{"compound": "La3CuN", "space_group": "Pnma", "method": "r2SCAN", "electron occupation of the 2p subshell per nitrogen atom": 3.9, "band center ε_2p − E_F of occupied N states [eV]": -2.88}
{"compound": "SrPdPtBi2", "space_group": "P21/m", "method": "r2SCAN+rVV10", "second-order elastic constant C44 [GPa]": 15.7, "second-order elastic constant C55 [GPa]": 14.3, "second-order elastic constant C66 [GPa]": 17.2, "second-order elastic constant C15 [GPa]": 4.3, "second-order elastic constant C25 [GPa]": -3.2, "second-order elastic constant C35 [GPa]": -0.4}
{"compound": "LaY2ScSe6", "space_group": "R3", "method": "r2SCAN+rVV10", "energy above hull (E_hull) [meV/atom]": 90, "cohesive energy E_c [eV atom⁻¹]": 5.44, "ρ_calc [g cm⁻³]": 4.87}
{"compound": "Zn2SnSe4", "space_group": "I-42m", "system": "at 300 K", "method": "r2SCAN+rVV10", "κ_L,a [W/mK]": 4.9, "κ_lat (b axis) [W/mK]": 4.9, "phonon thermal conductivity parallel to c [W/mK]": 7.2}
{"compound": "NaLi3B2F10", "space_group": "C2/m", "system": "-0.5% biaxial strain in the (001) plane", "method": "GW (G₀W₀@HSE06)", "calculated direct band gap [eV]": 12.70}
{"compound": "YTi2Pt2In3", "space_group": "Amm2", "method": "r2SCAN", "formation enthalpy [eV atom⁻¹]": -0.70}
{"compound": "LaMn4O(BO3)3", "space_group": "Cm", "method": "r2SCAN+U", "AFM ordering temperature (T_N) [K]": 29, "T_MF [K]": 47, "Weiss temperature [K]": -27, "magnon bandwidth W [meV]": 5.5, "velocity of the slowest spin waves [km/s]": 0.78}
{"compound": "Mg8RuIr2", "space_group": "Immm", "method": "r2SCAN", "compression modulus [GPa]": 86}
{"compound": "FeNi14Si", "space_group": "P4/mmm", "method": "r2SCAN", "saturation magnetization [T]": 0.80, "degree of spin polarisation at the Fermi energy [%]": -69}
{"compound": "Mg3Mn3Se4Te2", "space_group": "P3m1", "system": "on the lattice of Mg3Zn3Se4Te2", "method": "r2SCAN", "lowest ω_opt(Γ) (< 0 if imaginary) [cm-1]": 21.11}
{"compound": "TiCoP", "space_group": "Pnma", "system": "(210) slab", "method": "r2SCAN", "r²SCAN adsorption energy E_ads of molecularly adsorbed N2 [eV]": -0.80}
{"compound": "Mg3Fe2O7", "space_group": "Cmc2_1", "method": "HSE06", "calculated band gap [eV]": 1.50}
{"compound": "Ti4C3N", "space_group": "Pm-3m", "system": "Ti 2p level, reference: titanium, in space group 194", "method": "r2SCAN", "binding energy relative to the Fermi level [eV]": 454.59, "core-electron binding energy shift (ΔCEBE) [eV]": 0.79, "initial-state BE shift [eV]": 0.39, "final-state relaxation component of ΔBE [eV]": 0.41}
{"compound": "TiMo6", "space_group": "R-3m", "method": "r2SCAN", "compression modulus [GPa]": 248}
{"compound": "HfNbSeTe3", "space_group": "Pm", "method": "rVV10", "lowest ω_opt(Γ) (< 0 if imaginary) [cm-1]": 72.99}
{"compound": "IrH2Br6", "space_group": "C2/c", "method": "r2SCAN+rVV10", "VB1–VB2 splitting in the spin channel of the VBM [eV]": 0.13}